r²SCAN run on HfCoPd2 (space group P4/mmm) finished: average partial charge on hafnium by Bader partitioning = 1.73 e, average partial charge on cobalt by Bader partitioning = -0.18 e, average partial charge on palladium by Bader partitioning = -0.78 e
r²SCAN run on zincblende BeS finished: average partial charge on beryllium by Bader partitioning = 1.67 e, average partial charge on sulfur by Bader partitioning = -1.67 e
r²SCAN+U run on CaLa2VO6 (space group P21/c, #14) finished: average partial charge on calcium by Bader partitioning = 1.53 e, average partial charge on lanthanum by Bader partitioning = 2.13 e, average partial charge on vanadium by Bader partitioning = 2.22 e, average partial charge on oxygen by Bader partitioning = -1.34 e
r²SCAN run on YZrCu (space group P4/nmm, #129) finished: average partial charge on yttrium by Bader partitioning = 1.38 e, average partial charge on zirconium by Bader partitioning = 0.89 e, average partial charge on copper by Bader partitioning = -2.27 e
r²SCAN run on HfZr3Ge2C2 (space group P3m1, #156) finished: average partial charge on hafnium by Bader partitioning = 1.74 e, average partial charge on zirconium by Bader partitioning = 1.66 e, average partial charge on germanium by Bader partitioning = -1.17 e, average partial charge on carbon by Bader partitioning = -2.19 e
r²SCAN run on TiGeSi (space group C2/c, #15) finished: average partial charge on titanium by Bader partitioning = 1.27 e, average partial charge on germanium by Bader partitioning = -0.61 e, average partial charge on silicon by Bader partitioning = -0.65 e
r²SCAN run on CsBa2Cr2H11 (space group I4/mmm) finished: average partial charge on cesium by Bader partitioning = 0.83 e, average partial charge on barium by Bader partitioning = 1.49 e, average partial charge on chromium by Bader partitioning = 1.28 e, average partial charge on hydrogen by Bader partitioning = -0.58 e
r²SCAN run on Pb4CdF10 (space group R-3m) finished: average partial charge on lead by Bader partitioning = 1.62 e, average partial charge on cadmium by Bader partitioning = 1.53 e, average partial charge on fluorine by Bader partitioning = -0.80 e
r²SCAN run on K2HgCl4·H2O (space group Pbam, #55) finished: average partial charge on potassium by Bader partitioning = 0.87 e, average partial charge on mercury by Bader partitioning = 0.92 e, average partial charge on oxygen by Bader partitioning = -1.24 e, average partial charge on hydrogen by Bader partitioning = 0.59 e, average partial charge on chlorine by Bader partitioning = -0.65 e
r²SCAN run on PtGaO2 (space group R-3m) finished: average partial charge on platinum by Bader partitioning = 0.44 e, average partial charge on gallium by Bader partitioning = 2.00 e, average partial charge on oxygen by Bader partitioning = -1.22 e
r²SCAN run on LuP3O9 (space group Cc, #9) finished: average partial charge on lutetium by Bader partitioning = 2.37 e, average partial charge on phosphorus by Bader partitioning = 3.90 e, average partial charge on oxygen by Bader partitioning = -1.56 e
r²SCAN run on PdPtZn (space group Cmcm, #63) finished: average partial charge on palladium by Bader partitioning = -0.11 e, average partial charge on platinum by Bader partitioning = -0.50 e, average partial charge on zinc by Bader partitioning = 0.61 e
r²SCAN run on YInF6 (space group Fm-3m, #225) finished: average partial charge on yttrium by Bader partitioning = 2.44 e, average partial charge on indium by Bader partitioning = 2.26 e, average partial charge on fluorine by Bader partitioning = -0.78 e
r²SCAN run on BaAgF6 (space group P-1) finished: average partial charge on silver by Bader partitioning = 1.79 e, average partial charge on barium by Bader partitioning = 1.78 e, average partial charge on fluorine by Bader partitioning = -0.59 e
r²SCAN run on Hf5CuSb3 (space group P63/mcm, #193) finished: average partial charge on hafnium by Bader partitioning = 1.18 e, average partial charge on copper by Bader partitioning = -1.27 e, average partial charge on antimony by Bader partitioning = -1.55 e
r²SCAN run on Cu2NiPSe4 (space group P1, #1) finished: average partial charge on copper by Bader partitioning = 0.43 e, average partial charge on nickel by Bader partitioning = 0.43 e, average partial charge on phosphorus by Bader partitioning = 0.40 e, average partial charge on selenium by Bader partitioning = -0.42 e
r²SCAN run on Y5Ir2Au (space group I4/mcm, #140) finished: average partial charge on yttrium by Bader partitioning = 1.49 e, average partial charge on iridium by Bader partitioning = -2.47 e, average partial charge on gold by Bader partitioning = -2.48 e
r²SCAN run on Ta3VMo4 (space group P4/mmm) finished: average partial charge on tantalum by Bader partitioning = 0.55 e, average partial charge on vanadium by Bader partitioning = 0.67 e, average partial charge on molybdenum by Bader partitioning = -0.58 e
r²SCAN run on La2Zn5Ga3 (space group Ibam) finished: average partial charge on lanthanum by Bader partitioning = 1.48 e, average partial charge on zinc by Bader partitioning = -0.28 e, average partial charge on gallium by Bader partitioning = -0.52 e
r²SCAN run on YNi4P3 (space group P4/mmm, #123) finished: average partial charge on yttrium by Bader partitioning = 1.72 e, average partial charge on nickel by Bader partitioning = 0.08 e, average partial charge on phosphorus by Bader partitioning = -0.68 e
r²SCAN+rVV10 run on RbTlHg2Cl6 (space group C2/c, #15) finished: average partial charge on rubidium by Bader partitioning = 0.87 e, average partial charge on thallium by Bader partitioning = 0.72 e, average partial charge on mercury by Bader partitioning = 0.91 e, average partial charge on chlorine by Bader partitioning = -0.57 e
r²SCAN run on Ag2AuBi (space group Cmcm) finished: average partial charge on silver by Bader partitioning = 0.07 e, average partial charge on gold by Bader partitioning = -0.45 e, average partial charge on bismuth by Bader partitioning = 0.30 e
r²SCAN+rVV10 run on C14H13O5P (space group P-1, #2) finished: average partial charge on carbon by Bader partitioning = 0.05 e, average partial charge on hydrogen by Bader partitioning = 0.20 e, average partial charge on phosphorus by Bader partitioning = 3.63 e, average partial charge on oxygen by Bader partitioning = -1.39 e
r²SCAN run on Ta2NbMo3 (space group P4/mmm) finished: average partial charge on tantalum by Bader partitioning = 0.56 e, average partial charge on niobium by Bader partitioning = 0.58 e, average partial charge on molybdenum by Bader partitioning = -0.56 e